[r²SCAN] LiTl [Pm-3m]: magnetic moment = 0.00 μB/formula unit
[GGA-PBEsol] ZrO2 [C2/m]: magnetic moment = 0.00 μB/formula unit
[r²SCAN] Mg2CrB6 [Pbam]: magnetic moment = 0.00 μB/formula unit
[r²SCAN] SrMnIn4 [Cmcm]: magnetic moment = 3.75 μB/formula unit
[r2SCAN+rVV10] PtBiSb [P2_13]: magnetic moment = 0.00 μB/formula unit
[r²SCAN] Li2PdO3 [C2/m]: magnetic moment = 0.00 μB/formula unit
[WC] Fe6Sn2GeSi3 [P-6m2] (remark: another spin order may be lower): magnetic moment = 6.10 μB/formula unit
[GGA-PBE] Fe2CoCu [Pmmm] (remark: another spin order may be lower): magnetic moment = 6.74 μB/formula unit
[r2SCAN+rVV10] Al2VSe4 [P-3m1]: magnetic moment = 0.00 μB/formula unit
[AM05] FePtMn2 [F-43m] (remark: another spin order may be lower): magnetic moment = 7.77 μB/formula unit
[GGA-PBE] L12 Fe3Ga: magnetic moment = 6.97 μB/formula unit
[r2SCAN+rVV10] BaZrF6 [P6_3/m]: magnetic moment = 0.00 μB/formula unit
[r²SCAN] chalcopyrite AuInS2: magnetic moment = 0.00 μB/formula unit
[LDA+SOC] VMoO5 [P4/n] (remark: other calculations of this phase find no net moment): magnetic moment = 0.72 μB/formula unit
[r²SCAN] Zr8Nb7MoC16 [P-1]: magnetic moment = 0.00 μB/formula unit
[r2SCAN+rVV10] Au2VSb [Pmma] (remark: the magnetic order is undecided): magnetic moment = 0.30 μB/formula unit
[GGA-PBE] BeAsH [R3m]: magnetic moment = 0.00 μB/formula unit
[OFR2] Mg3Pd4Sb [Im-3m]: magnetic moment = 0.00 μB/formula unit
[r²SCAN] TiMoAl2 [Pmmm]: magnetic moment = 0.00 μB/formula unit
[r²SCAN] Li4C3 [C2/m]: magnetic moment = 0.00 μB/formula unit
[LDA+U] GdCoAl5 [P4/mmm] (remark: other calculations of this phase find no net moment): magnetic moment = 7.04 μB/formula unit
[r²SCAN] CsTe2O6 [R-3m]: magnetic moment = 0.00 μB/formula unit
[mBEEF] RhNiCu2 [Fm-3m] (remark: another spin order may be lower): magnetic moment = 1.32 μB/formula unit
[r²SCAN] Ag2AlBS4 [Pc]: magnetic moment = 0.00 μB/formula unit